| Compound | Symmetry | Functional | Result |
|---|---|---|---|
| lead titanium tin oxide (Pb₂TiSnO₆) | P4/mmm | MACE-MPA-0 (machine-learned potential) | conventional cell volume (Z = 1) 132.4 Å³ |
| TiGeSi | Cmcm | r²SCAN | conventional cell volume (Z = 4) 182.0 Å³ |